At the r²SCAN level, AlB12C2 (Cm) (T/K = 600) shows a heat-carrier mean free path (median) of 58 nm, a median group velocity of heat-carrying phonons of 7.8 km s⁻¹ and a median lifetime of the phonons responsible for heat conduction of 5.9 ps. According to r²SCAN, BaRhIrO6 (P312) (T/K = 600) has a heat-carrier mean free path (median) of 5.1 nm, a median group velocity of heat-carrying phonons of 2.3 km s⁻¹ and a median lifetime of the phonons responsible for heat conduction of 2.5 ps. At the r²SCAN level, GaN (gallium nitride) (T/K = 300) shows a heat-carrier mean free path (median) of 360 nm, a median group velocity of heat-carrying phonons of 4.0 km s⁻¹ and a median lifetime of the phonons responsible for heat conduction of 66 ps. According to r²SCAN, YMgCrS4 (Imma) (T/K = 300) has a heat-carrier mean free path (median) of 120 nm, a median group velocity of heat-carrying phonons of 2.8 km s⁻¹ and a median lifetime of the phonons responsible for heat conduction of 32 ps.